Calculated properties

At the HSE06 hybrid DFT level, a random substitutional alloy of RuSi1−xGex (x = 0.891) [P2_13, cubic] shows an energy gap Eg from the VBM to the CB valley at k ≈ (0.33, 0.1, 0) of 0.63 eV and an energy gap Eg from the VBM to the CB valley at k ≈ (0.3, 0.22, 0) of 0.63 eV. According to r2SCAN meta-GGA, rhombohedral Na3CrPu3S8 [R-3m, rhombohedral] has a saturation magnetization of 0.55 T and a spin polarization P at the Fermi energy of 100 %.